Computed values

r²SCAN+rVV10 run on Ag2CrTe4 (No. 74) (remark: metallic, and in good metals electrons carry most of the heat) finished: bulk over shear modulus = 5.29, longitudinal sound speed = 3.22 km/s, transverse sound speed = 1.25 km/s, mean sound speed = 1.42 km/s, Debye temperature = 140 K, minimum lattice thermal conductivity = 0.35 W/(m K)
DFT (r2SCAN) run on Ce3PdS6 (Cmc21) finished: computed band gap = 0.28 eV
DFT (r2SCAN) run on CrRhTi2 (No. 123) finished: log moment slope with log volume = 3.44, hydrostatic bulk modulus = 167 GPa
DFT (r2SCAN) run on post-perovskite GeMgO3 (No. 63) finished: energy above hull = 140 meV/atom, cohesive energy = 5.03 eV/atom, density = 5.29 g/cm³ [measured: GeMgO3 (ilmenite, R-3): density = 4.97 g/cm³]
r²SCAN+rVV10 with HSE06 band edges run on Br6SrTh (No. 51), Th_Sr defect (remark: further charges may be stable) finished: unpaired electrons (charge +2) = 0.00, unpaired electrons (charge +1) = 1
r²SCAN+rVV10 run on Br2LaO2Pu (No. 99) finished: electron density of states mass = 3.0 m_e, effective density of conduction states at 300 K = 1.3e+20 per cm³, distance to the next conduction band of its spin = 0.10 eV, distance to the conduction bottom of the other spin = 1.15 eV, hole mass = 19 m_e, hole density of states mass = 8.7 m_e
Boltzmann equation in r²SCAN+rVV10 run on SiSnTe3 (No. 162) (remark: without scattering by electrons; metallic, and in good metals electrons carry most of the heat; the lattice part leaves out scattering by electrons, so may be too high) finished: lattice thermal conductivity in its worst direction at 300 K by the Boltzmann equation in r2SCAN = 0.95 W/(m K), mean lattice thermal conductivity at 300 K by the Boltzmann equation in r2SCAN = 2.09 W/(m K)
r²SCAN+rVV10 run on GaRhSe3 (R3m) finished: volume = 21.8 Å³ per atom
DFT (r2SCAN) run on Si5Sn (No. 44), cell parameters taken from GeSi5 finished: mean distance to the nearest neighbour = 2.328 Å, mean distance from the Sn site to its 4 nearest neighbours = 2.512 Å
r²SCAN+rVV10 run on Ba5Sr5Bi6 (Amm2) finished: magnetisation = 0.036 T
r²SCAN+rVV10 run on C12H10O2 (No. 2) finished: mean Bader basin volume (C) = 9.2 Å³, mean Bader basin volume (H) = 6.2 Å³, mean Bader basin volume (O) = 16.3 Å³
DFT (r2SCAN) run on GaGeYb (No. 194) finished: field gradient Vzz (Ga) = 2.18 ×10²¹ V/m², field gradient's asymmetry (Ga) = 0.00, quadrupole coupling size (Ga) = 9.02 MHz, highest NQR line (Ga) = 4.51 MHz, field gradient Vzz (Ge) = -3.63 ×10²¹ V/m², field gradient's asymmetry (Ge) = 0.00
r²SCAN+rVV10 run on Br6Hg3Se2Zr (No. 14) finished: mean electron mass = 1.00 electron masses
r²SCAN with HSE06 band edges run on Mg2S3Zn (No. 9), Li_Zn defect, at the allowed chemical potentials that minimize its formation energy (remark: further charges may be stable) finished: formation energy with Fermi level in mid gap = 0.12 eV
r²SCAN+rVV10 with HSE06 band edges run on Cu2KNbSe4 (No. 40), F_Se defect, Wyckoff site 4b, x = 0.25, y = 0.29, z = 0.49, growth conditions minimizing the defect formation energy finished: formation energy with Fermi level at valence band top (charge +1) = 0.51 eV, formation energy with Fermi level at valence band top (charge 0) = 1.82 eV, formation energy with Fermi level at valence band top (charge -1) = 3.71 eV
DFT (r2SCAN) run on Ag2AlAu4Ca (No. 166) finished: elastic constant (C11) = 145 GPa, elastic constant (C12) = 90.8 GPa, elastic constant (C13) = 64.8 GPa, elastic constant (C33) = 155 GPa, elastic constant (C44) = 1.4 GPa, elastic constant (C14) = -3.7 GPa
DFT (PBEsol) run on CsCl-type CoFe, -2% isotropic strain within the (111) plane finished: lowest optical phonon at the zone centre (negative if imaginary) = 247.4 cm⁻¹
DFT (r2SCAN) run on O2Sr (110) (No. 15), outermost layer O, subsurface Sr finished: surface energy = 1.10 J/m²
hybrid DFT (HSE06) run on In2O3 (No. 12), +1.5% [100] uniaxial strain finished: lowest optical phonon at the zone centre (negative if imaginary) = 61.73 cm⁻¹
DFT (r2SCAN) run on Ba3Sn2O7 (I4/mmm), at 600 K finished: cubic forces at classical thermal displacements percent of harmonic = 22, four phonon percent of heat carrying phonons scattering = 15, tunnelling percent of conductivity = 15
DFT (r2SCAN) run on NbNi4Al5 (P4/mmm) finished: volume = 12.7 Å³ per atom
r²SCAN+rVV10 run on Cd4SSe2Te (001) (No. 121) finished: surface energy = 0.56 J/m²
HSE06 + SOC run on Si0.71875Ge0.28125/Si0.34375Ge0.65625 on Si0.59375Ge0.40625(001) finished: electron barrier from the first layer into the second = 0.261 eV, hole barrier from the first layer into the second = -0.339 eV, computed first layer's gap = 0.945 eV, computed second layer's gap = 0.866 eV
r²SCAN + SOC run on Cd2MgO4Zn (No. 74), conduction-band electrons (remark: The undoped crystal's own electrons and holes change the coefficient by 10 μV/K or more up to 10¹⁸ per cm³ at 900 K, and the second set's often at heavier doping and lower temperature too. Those values hang on the gap, and on giving electrons and holes the same relaxation time. r2SCAN usually makes a gap too narrow. HSE06 gives these bands a gap of 1.92 eV) finished: highest power factor over relaxation time (300 K) = 1.9 ×10¹⁰ W/(m K² s), highest power factor over relaxation time (600 K) = 5.1 ×10¹⁰ W/(m K² s), highest power factor over relaxation time (900 K) = 9.3 ×10¹⁰ W/(m K² s)
DFT (PBEsol) run on MnNi5Pt2 (No. 47), Ag_Ni defect (site 2 of 4), sublattice concentration 1/20 finished: density of states within about 0.4 eV of the Fermi level = 1.373 states/eV per atom, spin polarisation near the Fermi level = -16.30 %, net spin moment of the cell = 25.29 μB, largest spin moment on one atom = 3.179 μB
DFT (r2SCAN) run on AuCu2S4Si (No. 121) finished: interband ε2 (0.5 eV) = 13, interband ε2 (0.75 eV) = 13, interband ε2 (1 eV) = 6.2, interband ε2 (1.25 eV) = 3.1, interband ε2 (1.5 eV) = 1.3, interband ε2 (2 eV) = 0.57
DFT (r2SCAN) run on F4K2Zn (No. 139) finished: bulk modulus = 53 GPa
rMS-RPBEl run on Hf3N6Ti2Zr (No. 123), Zr_Ti^{×} defect, 48 atoms/cell finished: density of states within about 0.4 eV of the Fermi level = 0.370 states/eV per atom
r²SCAN+rVV10 with HSE06 band edges run on WSeTe/MoTeS vdW heterojunction (remark: unreliable, as it has next to no gap; this method failed a lab check: barrier for holes) finished: hole barrier from the lower sheet into the upper = -1.30 eV
r²SCAN shifted to the HSE06 gap + SOC run on AuK5O2Po (No. 123) finished: refractive index at 589 nm (across c) = 1.93, refractive index at 589 nm (along c) = 2.12
DFT (r2SCAN) run on Ir2Ta3V3 (No. 25) finished: absorption of a small sphere in water (400 to 700 nm) = 10 μm²/μm³, absorption of a small sphere in water (700 to 1350 nm) = 3.0 μm²/μm³
DFT (r2SCAN) run on Fe3Ir4 (No. 139) finished: absorption of a small sphere in water (400 to 700 nm) = 9.8 μm²/μm³, absorption of a small sphere in water (700 to 1350 nm) = 2.8 μm²/μm³